(103)-oriented HoRh2Ge2 surface (I4/mmm), terminated by Rh over Ge by r2SCAN meta-GGA -> outer atoms move out from slab middle (Rh) -0.37 Å